Formula	Space group	Theory	Unit cell volume (Z = 1) [Å³]	Volume per atom [Å³]
NbO8TiV2	P2/m, no. 10	DFT (LDA)	121.5	10.13